Calculated properties

formula	space group	method	result
monoclinic Au<sub>3</sub>GeP<sub>7</sub>	P2<sub>1</sub>/m	r²SCAN	P 3p PDOS per atom integrated over occupied states 3.5; DOS-weighted average of E − E<sub>F</sub> over occupied P 3p states -5.21 eV
hexagonal intermetallic Rh<sub>3</sub>Al	P6<sub>3</sub>/mmc	r²SCAN	Rh 4d PDOS per atom integrated over occupied states 8.3; DOS-weighted average of E − E<sub>F</sub> over occupied Rh 4d states -2.80 eV; Al 3p PDOS per atom integrated over occupied states 2.1; DOS-weighted average of E − E<sub>F</sub> over occupied Al 3p states -3.97 eV